Simulation summary

Task: estimate the DFT (PBEsol) result for Au7In2Ga2 (C2/m) (at 15 GPa).
Answer: density of states within about 0.4 eV of the Fermi energy 0.278 states/eV per atom

Task: estimate the r2SCAN meta-GGA result for CuSiP2 (I-42d).
Answer: ħω_p (intraband, unscreened) 3.93 eV, minimum unscreened ħω_p over polarizations 3.80 eV, lowest volume plasmon energy Ep 1.98 eV, spectral width of the transmission window above the plasmon 0.00 eV, localized surface plasmon resonance quality factor −ε1/ε2 at 633 nm 0.14 and fraction of incident sunlight absorbed by an opaque specimen 55 %

Task: estimate the r2SCAN+U result for FeB4O7 (P21/m) (at 300 K).
Answer: cutoff frequency for 50% of the phonon heat transport 115 cm^-1 and cutoff frequency for 90% of the phonon heat transport 469 cm^-1

Task: estimate the HSE06+SOC result for SrTeSe2 (#6).
Answer: Seebeck coefficient S of the undoped material in its most conductive direction at 600 K -297 μV/K, Seebeck coefficient S of the undoped material in its most conductive direction at 900 K -255 μV/K, zero-doping Seebeck coefficient at 600 K in the second most conductive principal direction -218 μV/K, zero-doping Seebeck coefficient at 900 K in the second most conductive principal direction -222 μV/K, undoped Seebeck coefficient along the third-best conducting direction at 600 K -201 μV/K and undoped Seebeck coefficient along the third-best conducting direction at 900 K -67 μV/K